First-principles data

PtZrS2Se2 (No. 12) / r2SCAN+rVV10 / lowest optical phonon at the zone centre (negative if imaginary): -100.1 cm⁻¹
TiKF2BrCl (No. 139) / r2SCAN / spin polarisation near the Fermi level: 99.59 % / largest spin moment on one atom: 0.813 μB / energy of mixing from KTiF2Cl2 and KTiF2Br2 in the P4/mmm structure: 4.042 meV/atom
ScInS3 (Cmc21) / r2SCAN and r2SCAN+rVV10 / highest polar longitudinal frequency: 406 cm-1
larsenite (ZnPbSiO4) / r2SCAN / formation energy: -2.2 eV per atom
Zr5Al3C (0001) (P6_3/mcm) deposited on TiSi2 (001) (Fddd) / r2SCAN+rVV10 / shortest distance across: 1.84 Å
MgInAlO4 (P4122) / r2SCAN / mean on site force constant (Mg): 190 N/m / mean on site force constant (In): 315 N/m / mean on site force constant (Al): 299 N/m / mean on site force constant (O): 242 N/m
CdIrSr2 (No. 8), +2.25% biaxial strain in the (001) plane / MACE-MPA-0 (machine-learned potential) / lowest optical phonon at the zone centre (negative if imaginary): 69.07 cm⁻¹
PuCdCl6 (No. 12) / r2SCAN+rVV10 shifted to the HSE06 gap / calculated onset above band gap: 0.04 eV / onset of direct absorption at 10 per μm: 3.46 eV / direct absorption at 589 nm: 0.00 per μm / efficiency of an ideal solar cell 0.5 μm thick by direct absorption: 9.3 %
V3Pb2O9 (No. 9) / r2SCAN+U / largest atomic moment: 0.71 μB / magnetisation: 0.00 T / lead of parallel spins over the best other order: -1 meV per magnetic atom
In2SnTe (I-42d), (110) surface, ending in In over SnTe, from the bulk band edges / r2SCAN+rVV10 / surface ionization energy: 4.7 eV
NpCeNa2N4 (No. 10) / r2SCAN / mean Bader charge (Na): 0.84 e / mean Bader charge (Ce): 2.00 e / mean Bader charge (Np): 2.29 e / mean Bader charge (N): -1.49 e
PuPbNa2Se4 (No. 10) / r2SCAN+rVV10 / electron density of states mass: 17 m_e / effective density of conduction states at 300 K: 1.8e+21 per cm³ / distance to the next conduction band of its spin: 0.02 eV / hole mass: 1.2 m_e / hole density of states mass: 3.0 m_e / effective density of valence states at 300 K: 1.3e+20 per cm³